formula; space group; method; result
AlGa2N3; Cc; SevenNet-l3i5 (machine-learned potential); "cell volume V 272.6 Å³; number of atoms in the cell 24"
orthorhombic Pb₂Sn₄MgCdTe₈; Fmmm; PET-MAD-S 1.6 (machine-learned potential); conventional cell volume (64 atoms) 2037 Å³
cubic MnIrSn; F4̄3m; r²SCAN; unit-cell volume (Z = 4) 231.1 Å³
monoclinic CsAg₃Te₂; C2/m; HSE; "unit cell volume 495.6 Å³; number of formula units Z 2"
tetragonal ScNb₄Cu; P4/mmm; MS0; "cell volume (6 atoms) 105.5 Å³; volume per atom 17.59 Å³"
rhombohedral CdScAsSe; R3m; mBEEF; "volume of the conventional unit cell (hexagonal axes) 349.5 Å³; number of atoms in the cell 12"
rhombohedral CsInCl₃; R3̄; GGA-PBEsol; "cell volume (hexagonal axes, 30 atoms) 958.4 Å³; volume per atom 31.95 Å³"
tetragonal Ta₂Pd₉Au; P4/mmm; r²SCAN; "unit-cell volume 184.3 Å³; number of atoms in the cell 12; volume per atom 15.36 Å³"
B2 HfPt; Pm3̄m; r²SCAN; cell volume V (Z = 1) 36.20 Å³
tetragonal LiLuY₂Al₂Hf₂O₁₂; I4̄2d; HSEsol; "unit cell volume 1859 Å³; number of atoms in the cell 160"
trigonal Zr₂PdAg₃Al₂; P3m1; HSE; "unit cell volume 145.4 Å³; number of atoms in the cell 8; volume per atom 18.18 Å³"
orthorhombic Ni₅Al₂In; Cmmm; GGA-PBEsol; cell volume V (16 atoms) 194.8 Å³
monoclinic cadmium metaborate (CdB₂O₄); Pc; r²SCAN; "cell volume (Z = 2) 130.6 Å³; volume per atom 9.330 Å³"
Ti4CSb2; Pbam; r²SCAN; cell volume V (Z = 2) 240.9 Å³
monoclinic Ni₂MnTe₃; P2₁/m; r2SCAN+rVV10; "cell volume 264.0 Å³; number of atoms in the cell 12"
trigonal RuRh₂Al₃; P3̄m1; GGA-PBEsol; "unit-cell volume 78.52 Å³; number of atoms in the cell 6; volume per atom 13.09 Å³"